When triclinic Li4Fe5MoO10 [P1] is calculated with r2SCAN, the cell volume (20 atoms) is 183.4 Å³.
We ran r2SCAN+rVV10 on orthorhombic VFe3Ni4 [Cmmm] and found that its cell volume (Z = 2) is 178.2 Å³.
When Ba2SrNa [F-43m] is calculated with HSE06, the cell volume is 942.1 Å³ and the number of atoms in the cell is 16.
When β-lithium orthotantalate [C2/c] is calculated with r2SCAN+rVV10, the cell volume is 588.2 Å³, the number of atoms in the cell is 64 and the volume per atom is 9.190 Å³.
We ran PBEsol on orthorhombic TiSnGe2O8 [Immm] and found that its cell volume (24 atoms) is 249.2 Å³.
We ran r2SCAN on monoclinic NbSiN3 [C2/m] and found that its cell volume (20 atoms) is 216.6 Å³.
We ran PBEsol on hexagonal Mo2BGa [P63/mmc] and found that its cell volume is 106.5 Å³ and its number of formula units Z is 2.
When trigonal Sn3S2Se4 [P-3m1] is calculated with rVV10, the cell volume (9 atoms) is 232.7 Å³ and the volume per atom is 25.86 Å³.
When Sn2SiGe [Imm2] is calculated with PET-OMat-S (machine-learned potential), the cell volume is 463.1 Å³ and the number of formula units Z is 4.
When rhombohedral GaAsP2Se6 [R3] is calculated with vdW-DF-cx, the cell volume (hexagonal axes, 30 atoms) is 748.6 Å³.
We ran MACE-MPA-0 (machine-learned potential) on tetragonal La3Si2 [P4/mbm] and found that its cell volume is 277.5 Å³ and its number of formula units Z is 2.
We ran MACE-MPA-0 (machine-learned potential) on trigonal Ta2HfNbCo6Al2 [P3m1] and found that its cell volume is 161.6 Å³, its number of formula units Z is 1 and its volume per atom is 13.46 Å³.
We ran PBE on cubic LiMn2S4 [Fd-3m] and found that its cell volume (Z = 8) is 956.7 Å³.
We ran r2SCAN on monoclinic Ti5TaC6 [C2/m] and found that its cell volume (24 atoms) is 247.4 Å³.
We ran PBEsol on ζ-niobia and found that its cell volume is 335.2 Å³ and its number of formula units Z is 4.
When triclinic C4H6Cl2N2OV [P-1] is calculated with r2SCAN+rVV10, the cell volume (32 atoms) is 404.2 Å³ and the volume per atom is 12.63 Å³.